At the DFT-r2SCAN level, La4Ru3Al5 (Amm2, orthorhombic) shows a total spin moment of 0.00 μB/formula unit.
At the DFT-PBE level, ScTi2Al (I4/mmm) shows a total spin moment of 0.66 μB/formula unit.
At the DFT-r2SCAN level, Y12Co5Hg (Immm) shows a total spin moment of 0.00 μB/formula unit.
According to DFT-r2SCAN, Sr2ZrSe4 (P21/m, monoclinic) has a total spin moment of 0.00 μB/formula unit.
At the DFT-HSE06 level, LiCoF4 (Cmmm, orthorhombic) shows a total spin moment of 0.00 μB/formula unit.
According to DFT-PBE, CuGaSbI (R3m, rhombohedral) has a total spin moment of 0.00 μB/formula unit.
According to r2SCAN+rVV10, Sc4SbS3 (R-3m, rhombohedral) has a total spin moment of 0.00 μB/formula unit.
At the DFT (LDA) level, TiSi2-type titanium digermanide shows a total spin moment of 0.00 μB/formula unit.
According to r2SCAN+rVV10, InAl2N3 (Cmc21, orthorhombic) has a total spin moment of 0.00 μB/formula unit.
According to DFT-HSE06, SrCaLaFe3O9 (P3m1, trigonal) (remark: another spin order may be lower) has a total spin moment of 12.98 μB/formula unit.
At the r2SCAN+rVV10 level, HgRuBr6 (C2/m, monoclinic) shows a total spin moment of 0.00 μB/formula unit.
At the DFT-r2SCAN level, Fe3Pt (Pmmm, orthorhombic) shows a total spin moment of 9.27 μB/formula unit.
At the mBJ level, Rb2NiCl5 (I4mm) shows a total spin moment of 1.00 μB/formula unit.
According to DFT-r2SCAN, Cs2Li2GeO4 (P-1) has a total spin moment of 0.00 μB/formula unit.
According to r2SCAN+rVV10, Ge3As3Te2 (R-3m, rhombohedral) has a total spin moment of 0.00 μB/formula unit.
According to HSEsol, potassium phosphide (P63/mmc, hexagonal) has a total spin moment of 0.00 μB/formula unit.
At the DFT-r2SCAN level, CoPt2Cu (Pmmm, orthorhombic) shows a total spin moment of 2.67 μB/formula unit.
According to DFT-r2SCAN, Ba2Cu2PuS5 (C2/m) has a total spin moment of 0.00 μB/formula unit.
According to DFT-HSE06, Be2Si2AsP3 (C2, monoclinic) has a total spin moment of 0.00 μB/formula unit.
At the PBE+U level, SrLa2NiO5 (I4/mcm, tetragonal) (remark: another spin order may be lower) shows a total spin moment of 2.00 μB/formula unit.
According to DFT-PBEsol, LaYFe2Rh2GeSi3 (P4mm) has a total spin moment of 0.00 μB/formula unit.
According to HISS, Tm2Ni2Al (Immm, orthorhombic) (remark: another spin order may be lower) has a total spin moment of 4.08 μB/formula unit.
According to r2SCAN+rVV10, KAg2TaSe4 (Ama2, orthorhombic) has a total spin moment of 0.00 μB/formula unit.
According to RPBE, Ir2Co3 (C2/m) has a total spin moment of 5.38 μB/formula unit.